1. BaPd(SO4)2 in C2/m, yttrium incorporated on the barium sublattice (YBa): r2SCAN with HSE06 band edges zero-phonon line for electron capture in charge state +1 1.67 eV, classical electron capture barrier for charge state +1 0.05 eV
2. YMo2SbO9 in C2/c, Zr on Y's site, site 4e at 0 0.67 0.25: r2SCAN with HSE06 band edges (remark: further charges may be stable) zero-phonon line for hole capture in charge state 0 3.00 eV, lattice reorganization energy λ (h⁺ capture, initial q = 0) 1.01 eV, ⟨ħω⟩ (h⁺ capture, initial q = 0) 77 meV, lower bound on the Huang–Rhys factor S for hole capture in charge state 0 13.1, classical activation energy for non-radiative capture of a hole by the defect with charge 0 0.97 eV, PL peak position for radiative hole capture by the 0 charge state 1.99 eV
3. paralstonite BaCa(CO3)2, chlorine incorporated on the oxygen sublattice (ClO), site 6g at 0.18 0.65 0.18: r2SCAN with HSE06 band edges zero-phonon line for electron capture in charge state 0 3.19 eV, relaxation energy for electron capture in charge state 0 2.78 eV, avg. phonon energy (e⁻ capture at q = 0) 71 meV, lower limit of the Huang-Rhys parameter for electron capture at q = 0 39.0, classical electron capture barrier for charge state 0 0.01 eV
4. CsNb4Br11 in Pmma, sulfur incorporated on the bromine sublattice (SBr), site 4j at 0.09 0.5 0.22: r2SCAN+rVV10 with HSE06 band edges zero-phonon line for hole capture in charge state -1 0.88 eV, lattice reorganization energy λ (h⁺ capture, initial q = -1) 0.28 eV, ⟨ħω⟩ (h⁺ capture, initial q = -1) 21 meV, lower bound on the Huang–Rhys factor S for hole capture in charge state -1 13.6, classical activation energy for non-radiative capture of a hole by the defect with charge -1 0.32 eV, PL peak position for radiative hole capture by the -1 charge state 0.60 eV
5. La4Bi2S9 in Pnma, bismuth-site vacancy (VBi), site 4c at 0.43 0.25 0.44: r2SCAN+rVV10 with HSE06 band edges (remark: further charges may be stable) zero-phonon line for electron capture in charge state -2 0.94 eV, relaxation energy for electron capture in charge state -2 0.43 eV, avg. phonon energy (e⁻ capture at q = -2) 27 meV, lower limit of the Huang-Rhys parameter for electron capture at q = -2 15.9, classical electron capture barrier for charge state -2 0.15 eV, photoluminescence peak energy for radiative recombination of a conduction-band electron with the defect in charge state -2 0.51 eV
6. brownmillerite Ca2Al2O5, calcium on the aluminum site (CaAl), site 4a at 0 0 0.49: r2SCAN with HSE06 band edges (remark: further charges may be stable) zero-phonon line for electron capture in charge state 0 4.14 eV, relaxation energy for electron capture in charge state 0 1.54 eV, avg. phonon energy (e⁻ capture at q = 0) 66 meV, lower limit of the Huang-Rhys parameter for electron capture at q = 0 23.3, classical electron capture barrier for charge state 0 1.10 eV, photoluminescence peak energy for radiative recombination of a conduction-band electron with the defect in charge state 0 2.60 eV
7. ZnAu2F8 in P21/c, Li on Zn's site: r2SCAN with HSE06 band edges (remark: further charges may be stable) zero-phonon line for electron capture in charge state 0 2.43 eV, relaxation energy for electron capture in charge state 0 0.71 eV, avg. phonon energy (e⁻ capture at q = 0) 57 meV, lower limit of the Huang-Rhys parameter for electron capture at q = 0 12.3, classical electron capture barrier for charge state 0 1.06 eV, photoluminescence peak energy for radiative recombination of a conduction-band electron with the defect in charge state 0 1.73 eV
8. MgTi2O2(PO4)2 in P2_1/c, lithium incorporated on the magnesium sublattice (LiMg): r2SCAN with HSE06 band edges (remark: further charges may be stable) zero-phonon line for electron capture in charge state 0 3.84 eV, relaxation energy for electron capture in charge state 0 1.44 eV, avg. phonon energy (e⁻ capture at q = 0) 74 meV, lower limit of the Huang-Rhys parameter for electron capture at q = 0 19.3, classical electron capture barrier for charge state 0 1.00 eV, photoluminescence peak energy for radiative recombination of a conduction-band electron with the defect in charge state 0 2.40 eV
9. α-Si3N4 in P31c, zinc incorporated on the silicon sublattice (ZnSi), site 6c at 0.09 0.83 0.29: HSE06 (remark: further charges may be stable) zero-phonon line for electron capture in charge state -1 4.56 eV, relaxation energy for electron capture in charge state -1 0.89 eV, avg. phonon energy (e⁻ capture at q = -1) 93 meV, lower limit of the Huang-Rhys parameter for electron capture at q = -1 9.6, classical electron capture barrier for charge state -1 3.77 eV, photoluminescence peak energy for radiative recombination of a conduction-band electron with the defect in charge state -1 3.67 eV
10. CuAu-ordered InGaP2 in P-4m2, P on Ga's site: r2SCAN with HSE06 band edges zero-phonon line for electron capture in charge state +2 0.94 eV, relaxation energy for electron capture in charge state +2 0.31 eV, avg. phonon energy (e⁻ capture at q = +2) 29 meV, lower limit of the Huang-Rhys parameter for electron capture at q = +2 10.6, classical electron capture barrier for charge state +2 0.33 eV, photoluminescence peak energy for radiative recombination of a conduction-band electron with the defect in charge state +2 0.63 eV
11. MgZnSeS in R3m, lithium incorporated on the magnesium sublattice (LiMg): r2SCAN with HSE06 band edges (remark: further charges may be stable) zero-phonon line for electron capture in charge state 0 2.45 eV, relaxation energy for electron capture in charge state 0 0.67 eV, avg. phonon energy (e⁻ capture at q = 0) 24 meV, lower limit of the Huang-Rhys parameter for electron capture at q = 0 28.5, classical electron capture barrier for charge state 0 1.18 eV, photoluminescence peak energy for radiative recombination of a conduction-band electron with the defect in charge state 0 1.78 eV
12. rutile ZnF2 in P42/mnm, Sc on Zn's site: r2SCAN with HSE06 band edges (remark: further charges may be stable) zero-phonon line for hole capture in charge state 0 5.29 eV, lattice reorganization energy λ (h⁺ capture, initial q = 0) 1.54 eV, ⟨ħω⟩ (h⁺ capture, initial q = 0) 54 meV, lower bound on the Huang–Rhys factor S for hole capture in charge state 0 28.7, classical activation energy for non-radiative capture of a hole by the defect with charge 0 2.29 eV, PL peak position for radiative hole capture by the 0 charge state 3.75 eV
13. Ba2SrWO6 in C2/m, K on Ba's site: r2SCAN with HSE06 band edges zero-phonon line for electron capture in charge state 0 3.21 eV, relaxation energy for electron capture in charge state 0 1.50 eV, avg. phonon energy (e⁻ capture at q = 0) 50 meV, lower limit of the Huang-Rhys parameter for electron capture at q = 0 30.3, classical electron capture barrier for charge state 0 0.48 eV, photoluminescence peak energy for radiative recombination of a conduction-band electron with the defect in charge state 0 1.71 eV
14. MgBeS2 in I-42d, lithium incorporated on the beryllium sublattice (LiBe): r2SCAN with HSE06 band edges (remark: further charges may be stable) zero-phonon line for electron capture in charge state 0 3.14 eV, relaxation energy for electron capture in charge state 0 0.66 eV, avg. phonon energy (e⁻ capture at q = 0) 45 meV, lower limit of the Huang-Rhys parameter for electron capture at q = 0 14.6, classical electron capture barrier for charge state 0 2.33 eV, photoluminescence peak energy for radiative recombination of a conduction-band electron with the defect in charge state 0 2.48 eV
15. NaBS2 in R-3c, chlorine incorporated on the sulfur sublattice (ClS), site 18e at 0.24 0 0.25: r2SCAN with HSE06 band edges (remark: further charges may be stable) zero-phonon line for hole capture in charge state 0 2.29 eV, lattice reorganization energy λ (h⁺ capture, initial q = 0) 0.83 eV, ⟨ħω⟩ (h⁺ capture, initial q = 0) 57 meV, lower bound on the Huang–Rhys factor S for hole capture in charge state 0 14.5, classical activation energy for non-radiative capture of a hole by the defect with charge 0 0.63 eV, PL peak position for radiative hole capture by the 0 charge state 1.45 eV
16. BaSr3Ti4O12 in I4mm, oxygen-site vacancy (VO), site 8c at 0.25 0.25 0.51: DD-RSH-CAM (remark: further charges may be stable; By its imaginary polar vibration the perfect crystal would distort at 0 K, and these numbers are for the undistorted form) zero-phonon line for hole capture in charge state +1 3.79 eV, lattice reorganization energy λ (h⁺ capture, initial q = +1) 0.96 eV, ⟨ħω⟩ (h⁺ capture, initial q = +1) 96 meV, lower bound on the Huang–Rhys factor S for hole capture in charge state +1 10.0, PL peak position for radiative hole capture by the +1 charge state 2.83 eV